Compound  Symmetry  Case  Theory  Result
La3In  P63/mmc  -  r²SCAN  log moment slope with log volume 6.00; hydrostatic bulk modulus 37.1 GPa
Sr$_{5}$CaSe$_{6}$  No. 12  temp. 300 K  r²SCAN+rVV10  lattice thermal conductivity within one 100 nm grain (a) 5.8 W/(m K); lattice thermal conductivity within one 100 nm grain (b) 5.2 W/(m K); lattice thermal conductivity within one 100 nm grain (c) 5.8 W/(m K)